{"compound": "tetragonal GaIr5W4", "space_group": "P4/mmm, no. 123", "method": "DFT (r2SCAN)", "hull distance [meV/atom]": 13, "cohesive energy [eV atom⁻¹]": 7.36, "N(EF) [per eV per atom]": 0.35, "γ_band [mJ/(mol K²)]": 8.3, "density [g/cm³]": 19.99, "energy of formation including the spin-orbit interaction [eV atom⁻¹]": -0.315}
{"compound": "tetragonal RhIr2Cr", "space_group": "I4/mmm, no. 139", "method": "PBEsol+DMFT", "electronic specific-heat coefficient γ [mJ/(mol K²)]": 17.320}
{"compound": "monoclinic ZrMnSe4", "space_group": "C2/m, no. 12", "method": "r2SCAN+rVV10", "hull distance [meV/atom]": 81, "cohesive energy [eV atom⁻¹]": 4.43, "N(EF) [per eV per atom]": 0.22, "γ_band [mJ/(mol K²)]": 3.18, "density [g/cm³]": 5.45}
{"compound": "hexagonal Ni12Tm2P7", "space_group": "P-6, no. 174", "method": "DFT (r2SCAN)", "hull distance [meV/atom]": 0.0, "N(EF) [per eV per atom]": 0.47, "γ_band [mJ/(mol K²)]": 23.5, "density [g/cm³]": 8.27}
{"compound": "orthorhombic Ti2YO5", "space_group": "Pmmn, no. 59", "method": "r2SCAN+U", "hull distance [meV/atom]": 87, "N(EF) [per eV per atom]": 0.26, "γ_band [mJ/(mol K²)]": 4.96, "density [g/cm³]": 4.32}
{"compound": "monoclinic BiSr3O5", "space_group": "Pm, no. 6", "method": "PET-MAD, harmonic, at constant volume, on a structure that the potential relaxed and DFT didn't", "constant-volume heat capacity CV at 298 K (MLIP, harmonic approximation) [J/(mol K)]": 193.5}
{"compound": "orthorhombic SnAlP14", "space_group": "Pnma, no. 62", "method": "DFT (r2SCAN)", "cohesive energy [eV atom⁻¹]": 3.44, "N(EF) [per eV per atom]": 0.26, "γ_band [mJ/(mol K²)]": 9.8, "density [g/cm³]": 2.88, "energy of formation including the spin-orbit interaction [eV atom⁻¹]": -0.045}
{"compound": "orthorhombic Co2Mo", "space_group": "Cmcm, no. 63", "method": "PBEsol+DMFT", "electronic specific-heat coefficient γ [mJ/(mol K²)]": 10.407}